DFT results

formula; symmetry; theory; vibrational free energy (50 K) [meV/atom]; vibrational free energy (100 K) [meV/atom]; vibrational free energy (200 K) [meV/atom]; vibrational free energy (298 K) [meV/atom]; vibrational free energy (600 K) [meV/atom]; vibrational free energy (1000 K) [meV/atom]
SrYScTe4; P2/m; r2SCAN+rVV10; 20; 14; -13; -52; -214; -490
Ba2YVO6; Fm-3m; r²SCAN; 53; 50; 38; 16; -88; -283
Li3LaBi2; P-3m1; r²SCAN; 32; 26; 5; -28; -169; -416
Be2GeSiAs4; I-4; r²SCAN; 52; 50; 38; 17; -85; -278
Cs2Zn3O4; Ibam; r²SCAN; 44; 40; 23; -4; -125; -344
La2Mo2O7; I41/a; r2SCAN+U; 59; 57; 47; 29; -64; -243
RbSb2; C2/m; r2SCAN+rVV10; 14; 4; -32; -79; -268; -580
BaLa2(Te3O8)(TeO3)2; C2/c; r²SCAN; 57; 54; 39; 17; -90; -288
diamond-cubic germanium; Fd-3m; r²SCAN; 35; 32; 14; -13; -139; -366
MgIn2SnAs4; I-42m; r2SCAN+rVV10; 29; 24; 2; -30; -173; -422
CdZnSeS; R3m; r²SCAN; 28; 23; 1; -32; -177; -429
Rb4SnO4; P-1; r²SCAN; 37; 31; 9; -23; -163; -407